Calculations on Tc2LiBr8 [No. 1] with HSE06 yield a calculated least direct gap of 1.22 eV. Calculations on Bi3S4Cl [No. 12] with HSE06 yield a calculated least direct gap of 1.36 eV, a calculated band gap with spin-orbit coupling of 0.48 eV and a calculated least direct gap with spin-orbit coupling of 0.72 eV. With HSE06, we obtain for RuBiSbO6 [No. 163] a calculated least direct gap of 1.77 eV. Calculations on CdLaKCl6 [No. 163] with HSE06 yield a calculated least direct gap of 5.82 eV and a calculated band gap with spin-orbit coupling of 5.79 eV. Calculations on Bi4SiTe7 [No. 164] with HSE06 yield a calculated least direct gap of 0.92 eV and a calculated band gap with spin-orbit coupling of 0.00 eV. With HSE06, we obtain for PuLiCsCl5 [No. 15] a calculated least direct gap of 3.46 eV. Calculations on γ-Sn2Bi2O7 with HSE06 yield a calculated least direct gap of 4.21 eV. With HSEsol, we obtain for CdAlSbTe [R3m] a calculated least direct gap of 1.81 eV, a calculated band gap with spin-orbit coupling of 1.54 eV, a density of 5.20 g/cm³ and an energy above competing phases of 15 meV/atom. With HSE06, we obtain for K2AgVSe4 [Fddd] a calculated least direct gap of 1.59 eV and a calculated band gap with spin-orbit coupling of 1.44 eV. Calculations on Mg2SeS [Pna21] with HSE06 yield a calculated least direct gap of 4.00 eV, a calculated band gap with spin-orbit coupling of 3.94 eV, a density of 2.71 g/cm³ and an energy above competing phases of 10 meV/atom. Calculations on GaTlTe2 [No. 140] with r2SCANh yield a calculated least direct gap of 1.27 eV, a calculated band gap with spin-orbit coupling of 1.05 eV, a density of 6.93 g/cm³ and an energy above competing phases of -76 meV/atom. Experimentally, it has a band gap of 1.2 eV (indirect). Calculations on Y3BiO6 [Pm] with r2SCAN+rVV10 yield a calculated least direct gap of 2.63 eV. With HSE06, we obtain for MgSnBr4 [P2/m] a calculated least direct gap of 3.79 eV, a calculated band gap with spin-orbit coupling of 3.04 eV and a calculated least direct gap with spin-orbit coupling of 3.69 eV. With HSE06, we obtain for Mo2HoSbO9 [No. 15] (remark: 4f levels left out) a calculated least direct gap of 4.26 eV, a calculated band gap with spin-orbit coupling of 4.21 eV and a calculated least direct gap with spin-orbit coupling of 4.26 eV. With HSE06, we obtain for GeV4Te4S4 [No. 216] a calculated least direct gap of 0.27 eV and a calculated band gap with spin-orbit coupling of 0.23 eV. Calculations on Er2PmTl3Se6 [No. 12] with HSE06 (remark: 4f levels left out) yield a calculated least direct gap of 2.10 eV, a calculated band gap with spin-orbit coupling of 1.65 eV and a calculated least direct gap with spin-orbit coupling of 1.92 eV.